Calculated properties

monoclinic wolframite-type CuWO4 (P2/c), (011) surface, ending in O over Cu
functional: r2SCAN meta-GGA
γ_surf: 0.78 J/m^2

monoclinic Cs4Cd5PdS8(101) (C2)
functional: r2SCAN+rVV10
γ_surf: 0.47 J/m^2